Computed values

trigonal ZrSe2 (P-3m1) by r2SCAN+rVV10 -> cell volume (Z = 1) 77.03 Å³
walstromite (Ca2BaSi3O9) by r2SCAN+rVV10 -> volume of the unit cell 393.3 Å³, number of formula units Z 2
WSTe (Pm) by r2SCAN+D3(BJ) -> unit cell volume 130.8 Å³, number of formula units Z 2
tetragonal Cr2LiN2 (I4/mmm) by r2SCAN meta-GGA -> cell volume (10 atoms) 100.8 Å³, volume per atom 10.08 Å³
spinel Ga2CdO4 by r2SCAN meta-GGA -> unit cell volume 639.1 Å³, number of formula units Z 8
tetragonal SnBiLaS5 (I4/mmm) by r2SCAN+rVV10 -> unit-cell volume 754.9 Å³, number of formula units Z 4
Al3InN4 (Pm-3m) by DFT (PBE) -> volume of the conventional unit cell 79.57 Å³, number of formula units Z 1
monoclinic Al2Se3 (P21) by HSEsol -> volume of the conventional unit cell 488.2 Å³, number of atoms in the cell 20
AgBi3S5 (P63/mcm) by r2SCAN+D4 -> volume of the conventional unit cell (18 atoms) 394.7 Å³
tetragonal MoWN (I-4m2) by PET-OMAD-S (machine-learned potential) -> volume of the unit cell 142.3 Å³, number of atoms in the cell 12
ordered Hf0.5Zr0.5O2 (P21/c) by r2SCAN meta-GGA -> cell volume V (12 atoms) 151.7 Å³
hexagonal NiSrO3 by HSE06 hybrid DFT -> unit cell volume (Z = 2) 119.3 Å³
triclinic NiBiO3 by r2SCAN+U -> volume of the conventional unit cell (20 atoms) 236.4 Å³
orthorhombic AlSc2LaTe6 (Cmc21) by HSE06 hybrid DFT -> unit cell volume 1343 Å³, number of atoms in the cell 40
orthorhombic HfTiCrN3 (Imm2) by r2SCAN meta-GGA -> unit-cell volume 122.1 Å³, number of atoms in the cell 12
tetragonal ReLaNa2N4 (I-4) by DFT (PBEsol) -> unit-cell volume (Z = 2) 278.9 Å³